Computed values

amorphous (SiO2)0.555(Y2O3)0.156(MgO)0.289 was studied in r2SCAN (remark: a learned potential made the glass), where its energy of formation per atom equals -3.174 eV/atom. Within r2SCAN, amorphous Si0.79Al0.21O1.09N0.537 (remark: a learned potential made the glass) is found to have an energy of formation per atom of -2.224 eV/atom. Within r²SCAN+D3, amorphous Ge13Sb21Te58.1S7.9 (remark: a learned potential made the glass) is found to have an energy of formation per atom of -0.015 eV/atom. amorphous Si15As14Te71 was studied in r²SCAN+D3 (remark: a learned potential made the glass), where its energy of formation per atom equals 0.062 eV/atom. Within r2SCAN, amorphous (Al2O3)0.473(SiO2)0.473(Ta2O5)0.053 (remark: a learned potential made the glass) is found to have an energy of formation per atom of -3.028 eV/atom. Within r²SCAN+D3, amorphous Ga15Se85 (remark: a learned potential made the glass) is found to have an energy of formation per atom of -0.142 eV/atom. Within r²SCAN+D3, amorphous Ge23S77 (remark: a learned potential made the glass) is found to have an energy of formation per atom of -0.170 eV/atom.